r2SCAN+rVV10 with HSE06 band edges predicts that the InGaO₃(112̄0) (P6₃/mmc)/NbFeSb(110) (F4̄3m) interface has a valence band discontinuity ΔE_v (positive if higher in InGaO₃) of -2.67 eV and a conduction band discontinuity ΔE_c (positive if higher in InGaO₃) of -0.63 eV.